Simulation summary

## In2GaF5 in I4mm, +2% [110] uniaxial strain, lateral dimensions fixed
rVV10 results
energy relative to the unstrained cell: 0.453 meV/atom
uniaxial stress, positive in tension: 0.356 GPa

## Ga4AlP3As2 in R3m, ε_biax = +3% in the (10-10) plane, all other strains zero
MACE-MPA-0+D3(BJ) (machine-learned potential) results
energy relative to the unstrained cell: 22.50 meV/atom
mean in-plane stress, positive in tension: 5.292 GPa

## Ti2Ni3 in Cmcm, +3% [100] uniaxial strain, lateral dimensions fixed
MACE-MPA-0 (machine-learned potential) results
energy relative to the unstrained cell: 6.706 meV/atom
uniaxial stress, positive in tension: 5.347 GPa

## ordered Sn0.5Ge0.5 in C2/m, (010)-plane biaxial strain: -1.2%
GFN1-xTB (tight binding) results
energy relative to the unstrained cell: 6.040 meV/atom
mean in-plane stress, positive in tension: -4.295 GPa

## Sc3InN4 in Pmmm, +2.4% biaxial strain in the (010) plane, other dimensions held
SCAN+rVV10 results
energy relative to the unstrained cell: 17.82 meV/atom
mean in-plane stress, positive in tension: 10.74 GPa

## W2Nb in Cmcm, (100)-plane biaxial strain: +1.2%
PET-OMAD-S (machine-learned potential) results
energy relative to the unstrained cell: 5.365 meV/atom
mean in-plane stress, positive in tension: 4.409 GPa

## PdPt4 in C2/m, -0.5% uniaxial strain parallel to [010]
EAM (force field) results
energy relative to the unstrained cell: 0.241 meV/atom
uniaxial stress, positive in tension: -1.004 GPa

## stannite Cu2ZnGeSe4, (100)-plane biaxial strain: +2%
OFR2 results
energy relative to the unstrained cell: 3.432 meV/atom
mean in-plane stress, positive in tension: 1.502 GPa

## SrRhSn in P4/nmm, +1% uniaxial strain parallel to [110]
MACE-MPA-0 (machine-learned potential) results
energy relative to the unstrained cell: 0.404 meV/atom
uniaxial stress, positive in tension: 0.467 GPa

## LiAg2TaSe4 in I-4, -1.5% uniaxial strain along [100]
r2SCAN meta-GGA results
energy relative to the unstrained cell: 0.445 meV/atom
uniaxial stress, positive in tension: -0.357 GPa

## Sn2O3 in C2/m, +2% biaxial strain in the (001) plane
r2SCAN+D3(BJ) results
energy relative to the unstrained cell: 4.670 meV/atom
mean in-plane stress, positive in tension: 2.279 GPa

## TiSn2S2Te2Se2 in C2/m, (100)-plane biaxial strain: -1%
r2SCAN+D3(BJ) results
energy relative to the unstrained cell: 0.933 meV/atom
mean in-plane stress, positive in tension: -0.501 GPa